Calculated properties

compound & space group & theory & result \\
\hline
Al1 Ca6 Si2 & Immm & r²SCAN & mean Bader basin volume V$_{Bader}$ of Ca 18.0 Å3; mean Bader basin volume V$_{Bader}$ of Al 60.3 Å3; mean Bader basin volume V$_{Bader}$ of Si 42.7 Å3 \\
Cu1 Ge2 La1 Pd1 & I-4m2 & r²SCAN & mean Bader basin volume V$_{Bader}$ of La 21.6 Å3; mean Bader basin volume V$_{Bader}$ of Pd 19.6 Å3; mean Bader basin volume V$_{Bader}$ of Cu 14.6 Å3; mean Bader basin volume V$_{Bader}$ of Ge 19.2 Å3 \\
C$_{23}$H$_{40}$N$_{2}$O$_{5}$ & P1 & r2SCAN+rVV10 & mean Bader basin volume V$_{Bader}$ of C 8.5 Å3; mean Bader basin volume V$_{Bader}$ of H 6.7 Å3; mean Bader basin volume V$_{Bader}$ of O 16.5 Å3; mean Bader basin volume V$_{Bader}$ of N 13.6 Å3 \\
Ga1 Sc5 Si2 & I4/mcm & r²SCAN & mean Bader basin volume V$_{Bader}$ of Sc 13.4 Å3; mean Bader basin volume V$_{Bader}$ of Ga 36.3 Å3; mean Bader basin volume V$_{Bader}$ of Si 27.8 Å3 \\
Ca2Pd4BiSb3 & P-4m2 & r²SCAN & mean Bader basin volume V$_{Bader}$ of Ca 15.5 Å3; mean Bader basin volume V$_{Bader}$ of Pd 23.1 Å3; mean Bader basin volume V$_{Bader}$ of Bi 26.8 Å3; mean Bader basin volume V$_{Bader}$ of Sb 27.0 Å3 \\
SrLa2MgRh & P4/mmm & r²SCAN & mean Bader basin volume V$_{Bader}$ of Sr 29.5 Å3; mean Bader basin volume V$_{Bader}$ of La 35.8 Å3; mean Bader basin volume V$_{Bader}$ of Mg 19.5 Å3; mean Bader basin volume V$_{Bader}$ of Rh 48.6 Å3 \\
Ga1 Pd1 Tm1 & Pnma & r²SCAN & mean Bader basin volume V$_{Bader}$ of Tm 15.6 Å3; mean Bader basin volume V$_{Bader}$ of Pd 23.3 Å3; mean Bader basin volume V$_{Bader}$ of Ga 17.7 Å3 \\
As1 P3 Sn2 Zn2 & C2 & r²SCAN & mean Bader basin volume V$_{Bader}$ of Zn 15.1 Å3; mean Bader basin volume V$_{Bader}$ of Sn 22.6 Å3; mean Bader basin volume V$_{Bader}$ of As 29.1 Å3; mean Bader basin volume V$_{Bader}$ of P 27.1 Å3 \\
Sc2Ti2Ge2C & I4/mmm & r²SCAN & mean Bader basin volume V$_{Bader}$ of Sc 12.1 Å3; mean Bader basin volume V$_{Bader}$ of Ti 10.1 Å3; mean Bader basin volume V$_{Bader}$ of Ge 30.6 Å3; mean Bader basin volume V$_{Bader}$ of C 13.3 Å3 \\
O13 P3 V3 & P2$_{1}$/m & r2SCAN+U & mean Bader basin volume V$_{Bader}$ of V 7.7 Å3; mean Bader basin volume V$_{Bader}$ of P 2.8 Å3; mean Bader basin volume V$_{Bader}$ of O 15.5 Å3 \\
LaTaN3 & C2/m & r²SCAN & mean Bader basin volume V$_{Bader}$ of La 20.1 Å3; mean Bader basin volume V$_{Bader}$ of Ta 10.7 Å3; mean Bader basin volume V$_{Bader}$ of N 14.4 Å3 \\
Al1 Se3 Y1 & Ama2 & r2SCAN+rVV10 & mean Bader basin volume V$_{Bader}$ of Y 15.1 Å3; mean Bader basin volume V$_{Bader}$ of Al 6.5 Å3; mean Bader basin volume V$_{Bader}$ of Se 39.3 Å3 \\
Ta3Be2B4 & C2/m & r²SCAN & mean Bader basin volume V$_{Bader}$ of Ta 12.3 Å3; mean Bader basin volume V$_{Bader}$ of Be 2.1 Å3; mean Bader basin volume V$_{Bader}$ of B 11.3 Å3 \\
Cu12 Sr1 & I4/mmm & r²SCAN & mean Bader basin volume V$_{Bader}$ of Sr 16.6 Å3; mean Bader basin volume V$_{Bader}$ of Cu 13.2 Å3 \\
Ir1 Mn2 Pt9 & P4/mmm & r²SCAN & mean Bader basin volume V$_{Bader}$ of Mn 9.6 Å3; mean Bader basin volume V$_{Bader}$ of Ir 15.0 Å3; mean Bader basin volume V$_{Bader}$ of Pt 16.2 Å3 \\
Ni1 Pt1 Y2 & Pmn2$_{1}$ & r²SCAN & mean Bader basin volume V$_{Bader}$ of Y 16.1 Å3; mean Bader basin volume V$_{Bader}$ of Ni 22.5 Å3; mean Bader basin volume V$_{Bader}$ of Pt 30.1 Å3 \\
Hf5Ge2Si2 & Cmce & r²SCAN & mean Bader basin volume V$_{Bader}$ of Hf 15.0 Å3; mean Bader basin volume V$_{Bader}$ of Ge 24.7 Å3; mean Bader basin volume V$_{Bader}$ of Si 21.0 Å3 \\
Ca1 Ce2 Rb3 S6 & C2/m & r2SCAN+rVV10 & mean Bader basin volume V$_{Bader}$ of Rb 27.9 Å3; mean Bader basin volume V$_{Bader}$ of Ca 13.8 Å3; mean Bader basin volume V$_{Bader}$ of Ce 19.4 Å3; mean Bader basin volume V$_{Bader}$ of S 34.2 Å3 \\
Al5 Ca2 Ga3 & Ibam & r²SCAN & mean Bader basin volume V$_{Bader}$ of Ca 14.9 Å3; mean Bader basin volume V$_{Bader}$ of Ga 30.6 Å3; mean Bader basin volume V$_{Bader}$ of Al 16.2 Å3 \\
Cs3KPo2O6 & P-3m1 & r2SCAN+rVV10 & mean Bader basin volume V$_{Bader}$ of Cs 35.8 Å3; mean Bader basin volume V$_{Bader}$ of K 18.8 Å3; mean Bader basin volume V$_{Bader}$ of Po 29.0 Å3; mean Bader basin volume V$_{Bader}$ of O 18.8 Å3 \\
Y3Sb2As & P-3m1 & r2SCAN+rVV10 & mean Bader basin volume V$_{Bader}$ of Y 16.4 Å3; mean Bader basin volume V$_{Bader}$ of Sb 41.0 Å3; mean Bader basin volume V$_{Bader}$ of As 35.3 Å3 \\
Zr2Ru5InSi2 & P4/mbm & r²SCAN & mean Bader basin volume V$_{Bader}$ of Zr 13.5 Å3; mean Bader basin volume V$_{Bader}$ of Ru 18.9 Å3; mean Bader basin volume V$_{Bader}$ of In 15.8 Å3; mean Bader basin volume V$_{Bader}$ of Si 9.6 Å3 \\
Ag1 Am1 Ra1 Te3 & Cmcm & r2SCAN+rVV10 & mean Bader basin volume V$_{Bader}$ of Ag 22.5 Å3; mean Bader basin volume V$_{Bader}$ of Ra 32.5 Å3; mean Bader basin volume V$_{Bader}$ of Am 22.8 Å3; mean Bader basin volume V$_{Bader}$ of Te 41.9 Å3 \\
C2 Ni1 Ti4 & Cmcm & r²SCAN & mean Bader basin volume V$_{Bader}$ of Ti 9.9 Å3; mean Bader basin volume V$_{Bader}$ of Ni 20.2 Å3; mean Bader basin volume V$_{Bader}$ of C 13.4 Å3 \\
TlInGa2Br8 & I-4m2 & r2SCAN+rVV10 & mean Bader basin volume V$_{Bader}$ of Tl 30.3 Å3; mean Bader basin volume V$_{Bader}$ of In 29.0 Å3; mean Bader basin volume V$_{Bader}$ of Ga 12.8 Å3; mean Bader basin volume V$_{Bader}$ of Br 40.8 Å3 \\
Ca1 F4 Mn1 & C2/c & r2SCAN+U & mean Bader basin volume V$_{Bader}$ of Ca 11.2 Å3; mean Bader basin volume V$_{Bader}$ of Mn 10.4 Å3; mean Bader basin volume V$_{Bader}$ of F 14.2 Å3 \\
Al4 Cu1 Pd3 Y2 & P-4m2 & r²SCAN & mean Bader basin volume V$_{Bader}$ of Y 16.2 Å3; mean Bader basin volume V$_{Bader}$ of Pd 30.3 Å3; mean Bader basin volume V$_{Bader}$ of Cu 20.4 Å3; mean Bader basin volume V$_{Bader}$ of Al 9.6 Å3 \\
Cu2 Ni3 Y1 & P6/mmm & r²SCAN & mean Bader basin volume V$_{Bader}$ of Y 14.4 Å3; mean Bader basin volume V$_{Bader}$ of Ni 13.9 Å3; mean Bader basin volume V$_{Bader}$ of Cu 12.8 Å3 \\
Al3 Ir2 Mg2 & C2/m & r²SCAN & mean Bader basin volume V$_{Bader}$ of Mg 6.3 Å3; mean Bader basin volume V$_{Bader}$ of Ir 38.9 Å3; mean Bader basin volume V$_{Bader}$ of Al 9.5 Å3 \\
Ce1 Cu1 Se3 Tl1 & Cmcm & r2SCAN+rVV10 & mean Bader basin volume V$_{Bader}$ of Tl 29.5 Å3; mean Bader basin volume V$_{Bader}$ of Ce 19.1 Å3; mean Bader basin volume V$_{Bader}$ of Cu 14.3 Å3; mean Bader basin volume V$_{Bader}$ of Se 31.1 Å3 \\
As1 S1 & Pbcn & r2SCAN+rVV10 & mean Bader basin volume V$_{Bader}$ of As 20.3 Å3; mean Bader basin volume V$_{Bader}$ of S 24.3 Å3 \\
Ni1 Zn1 Zr4 & I422 & r²SCAN & mean Bader basin volume V$_{Bader}$ of Zr 19.2 Å3; mean Bader basin volume V$_{Bader}$ of Ni 19.1 Å3; mean Bader basin volume V$_{Bader}$ of Zn 18.9 Å3 \\